DFT results

Compound, Symmetry, Theory, Result
Rb4OSe, Fddd, r2SCAN+rVV10, hole effective mass along b 12 m_0; mh* (∥ a) 20 m_0; hole effective mass along the c axis 25 m_0
tetragonal CsPb2Br5, I4/mcm, r2SCAN+rVV10, m* of holes parallel to the (001) plane 1.7 m_0; hole effective mass along the c axis 5.8 m_0
ZrTi2Pd4Sb4, I-42m, r²SCAN, m* of holes parallel to the (001) plane 0.95 m_0; hole effective mass along the c axis 1.1 m_0
FrVS3, P-1, r2SCAN+rVV10, hole mass 2° off the a-axis 0.82 m_0; hole eff. mass (10° from c) 6.1 m_0; effective mass of holes at 10° to the ac-plane normal 32 m_0
Na7Y2(P3O10)(P2O7)2, P2/c, r²SCAN, hole effective mass along b 6.2 m_0
BaCd(SeO3)2, Pnma, r²SCAN, mh* (∥ a) 1.3 m_0; hole effective mass along the c axis 3.7 m_0; hole effective mass along b 14 m_0
KNaThCl6, P-31c, r2SCAN+rVV10, m* of holes parallel to the (001) plane 30 m_0; hole effective mass along the c axis 8.1 m_0
Pm6UO12, R-3, r²SCAN, m* of holes parallel to the (001) plane 2.9 m_0; hole effective mass along the c axis 19 m_0
CsLiPuS3, P2_1/m, r2SCAN+rVV10, hole effective mass along b 0.44 m_0; mh* at 2° from [101] 6.6 m_0
CsYZnO3, Cmcm, r²SCAN, hole effective mass along the c axis 3.7 m_0; mh* (∥ a) 4.5 m_0; hole effective mass along b 24 m_0
AgIn2AsS2, I-4m2, r2SCAN+rVV10, m* of holes parallel to the (001) plane 0.57 m_0; hole effective mass along the c axis 0.85 m_0
Cs2KAu3Bi2, R-3m, r2SCAN+rVV10, m* of holes parallel to the (001) plane 0.71 m_0; hole effective mass along the c axis 0.52 m_0
HfVBr6, P-31m, r2SCAN+U+rVV10, m* of holes parallel to the (001) plane 20 m_0
SrGaSbO, P6_3mc, r²SCAN, m* of holes parallel to the (001) plane 0.31 m_0; hole effective mass along the c axis 4.0 m_0
CsCaCrCl6, P312, r2SCAN+U+rVV10, m* of holes parallel to the (001) plane 13 m_0; hole effective mass along the c axis 19 m_0
Mg2ZnS3, Cc, r²SCAN, hole effective mass at 6° from the c* axis 1.0 m_0; hole effective mass along b 1.5 m_0; hole mass 6° off the a-axis 1.6 m_0
LiCeBr5, C2/c, r2SCAN+rVV10, mh* at 6° from [101] 2.5 m_0; mh* at 6° from [10−1] 5.2 m_0; hole effective mass along b 8.4 m_0
KCaCrO4, P21/m, r2SCAN+U, hole effective mass along b 4.2 m_0; hole mass 8° off the a-axis 48 m_0
RbOsO4, I4_1/a, r²SCAN, m* of holes parallel to the (001) plane 12 m_0
RbTmSnBr6, P312, r2SCAN+rVV10, m* of holes parallel to the (001) plane 5.3 m_0; hole effective mass along the c axis 5.6 m_0
C12H14BiBr5N2, P2_1, r2SCAN+rVV10, mh* (∥ a) 0.47 m_0; hole effective mass along b 3.3 m_0; hole effective mass perpendicular to the ab plane 9.4 m_0
Cs3ScBi2, Ibam, r2SCAN+rVV10, hole effective mass along the c axis 0.40 m_0; mh* (∥ a) 0.49 m_0; hole effective mass along b 9.9 m_0
LiGaH3, P2_1/c, r²SCAN, mh* at 9° from [101] 0.62 m_0; hole effective mass along b 1.1 m_0; mh* at 17° from [10−1] 4.0 m_0
C3H12Ga2N2Se7, P2_1, r2SCAN+rVV10, hole effective mass along b 1.5 m_0; hole mass 2° off the a-axis 3.4 m_0; hole effective mass at 2° from the c* axis 24 m_0
Bi2OS2, Ibam, r2SCAN+rVV10, hole effective mass along b 0.30 m_0; hole effective mass along the c axis 0.79 m_0; mh* (∥ a) 1.2 m_0
C26H32N2NiO2S4, P-1, r2SCAN+rVV10, mh* at 8° from [110] 32 m_0
AcMgPuO6, P312, r²SCAN, m* of holes parallel to the (001) plane 4.2 m_0; hole effective mass along the c axis 0.99 m_0
MnPtO4, P2_1/c, r2SCAN+U, mh* at 14° from [10−1] 2.2 m_0; mh* at 14° from [101] 3.4 m_0; hole effective mass along b 4.5 m_0
DyAl3Cl12, P3_112, r2SCAN+rVV10, m* of holes parallel to the (001) plane 30 m_0
Zn2FeRh3O8, R-3m, r2SCAN+U, m* of holes parallel to the (001) plane 2.5 m_0; hole effective mass along the c axis 3.0 m_0
YBSe3, P21/c, r²SCAN, hole eff. mass (2° from c) 0.77 m_0; hole effective mass along b 1.0 m_0; hole effective mass at 2° from the a* axis 6.9 m_0
Ba2SrBi2, Cmc2_1, r2SCAN+rVV10, hole effective mass along the c axis 0.50 m_0; mh* (∥ a) 0.64 m_0; hole effective mass along b 2.1 m_0